Compound; Symmetry; Theory; Result
tetragonal NiAl₂; I4/mcm, No. 140; EAM (force field); "cell volume V 187.3 Å³; number of atoms in the cell 12; volume per atom 15.61 Å³"
monoclinic HgCd₂Zn₂MgTe₆; Cm, No. 8; r2SCAN; cell volume V (Z = 2) 785.7 Å³
orthorhombic Co₅MoCr₂; Cmmm, No. 65; r2SCAN; "cell volume V 175.5 Å³; number of atoms in the cell 16"
MgHgS2; Cm; PBEsol; "cell volume V 381.5 Å³; number of formula units Z 4; volume per atom 23.85 Å³"
cubic CrTa₃; Pm-3n, No. 223; r2SCAN; "cell volume V 136.9 Å³; number of formula units Z 2"
rhombohedral LuNaTe₂; R-3m, No. 166; MACE-MPA-0 (machine-learned potential); "cell volume V (hexagonal axes, Z = 3) 373.7 Å³; volume per atom 31.14 Å³"
monoclinic Bi₃AcS₆; P2₁/m, No. 11; r2SCAN; "cell volume V (Z = 2) 545.4 Å³; volume per atom 27.27 Å³"
chlorargyrite (AgCl); -; PET-OMAD-S (machine-learned potential); "cell volume V 161.5 Å³; number of formula units Z 4; volume per atom 20.19 Å³"
tetragonal OsCr₂O₆; P4₂/mnm, No. 136; PBE+U; "cell volume V 192.2 Å³; number of formula units Z 2"
tetragonal InZr₂Mg; P4/mmm, No. 123; r2SCAN; cell volume V (Z = 1) 87.29 Å³
Ga2TeSe; R3m; PBE+D3(BJ); "cell volume V (hexagonal axes) 324.8 Å³; number of formula units Z 3; volume per atom 27.07 Å³"
rhombohedral AgF₃; R-3c, No. 167; PBEsol; "cell volume V (hexagonal axes) 380.2 Å³; number of formula units Z 6; volume per atom 15.84 Å³"
Cu3Se2S; P63/mmc; r2SCAN+rVV10; "cell volume V 220.7 Å³; number of formula units Z 2; volume per atom 18.39 Å³"
C16H12CuN8; C2/c; r2SCAN+rVV10; cell volume V (148 atoms) 1597 Å³
Cd2Sn2AsBiSb2; C2; optPBE-vdW; "cell volume V (Z = 2) 569.6 Å³; volume per atom 35.60 Å³"
trigonal Rh₈HfAg₃; P3m1, No. 156; r2SCAN; "cell volume V 187.9 Å³; number of formula units Z 1"
tetragonal Al₂NiRu₂; I4mm, No. 107; r2SCAN; "cell volume V (Z = 2) 127.9 Å³; volume per atom 12.79 Å³"
tetragonal Mo₉Ge; P4/m, No. 83; r2SCAN; "cell volume V 161.9 Å³; number of formula units Z 1"
cubic LaTiSr₂O₆; Fm-3m, No. 225; r2SCAN; "cell volume V (Z = 4) 610.2 Å³; volume per atom 15.26 Å³"
rock-salt ScN; Fm-3m, No. 225; PBEsol; cell volume V (8 atoms) 89.46 Å³
orthorhombic DyCa₂Si₃; Cmcm, No. 63; r2SCAN; "cell volume V (Z = 4) 546.5 Å³; volume per atom 22.77 Å³"
monoclinic TlNaSe₂S; Cm, No. 8; PBEsol; "cell volume V 264.1 Å³; number of atoms in the cell 10"
orthorhombic Sc₂SbSe; Pnma, No. 62; r2SCAN; "cell volume V 374.3 Å³; number of formula units Z 4"
TiMo2S3Se3; Cm; r2SCAN+D3(BJ); "cell volume V 351.6 Å³; number of formula units Z 2"
orthorhombic ZrSc₂Y₂P₃; Pnma, No. 62; r2SCAN+rVV10; "cell volume V 643.8 Å³; number of formula units Z 4"
orthorhombic ZrSbSe; Immm, No. 71; optB88-vdW; "cell volume V 285.2 Å³; number of formula units Z 4; volume per atom 23.77 Å³"
cubic RhSrBa₂Se₆; Fm-3m, No. 225; PET-OMat-S (machine-learned potential); "cell volume V 1215 Å³; number of formula units Z 4"
rhombohedral Rh₄TaScLi₂; R-3m, No. 166; PBE; cell volume V (hexagonal axes, Z = 3) 353.8 Å³
rhombohedral NbKO₃; -; HSEsol; "cell volume V (hexagonal axes, 15 atoms) 188.7 Å³; volume per atom 12.58 Å³"
orthorhombic ZnMg₃NaPAs₂; Pmm2, No. 25; vdW-DF3-opt1; "cell volume V 176.3 Å³; number of formula units Z 1"
TaTiSi; P-62m; OFR2; "cell volume V 139.3 Å³; number of atoms in the cell 9; volume per atom 15.47 Å³"
rock-salt AgF; -; PBEsol; cell volume V (Z = 4) 116.7 Å³